Calculated properties

## Ba2Pd4AgGa3 (space group P-4m2)
r2SCAN meta-GGA results
field gradient Vzz (Ba): 1.65 ×10²¹ V/m²
field gradient's asymmetry (Ba): 0.60
quadrupole coupling size (Ba): 9.44 MHz
highest NQR line (Ba): 5.00 MHz
field gradient Vzz (Ag): 4.47 ×10²¹ V/m²
field gradient's asymmetry (Ag): 0.00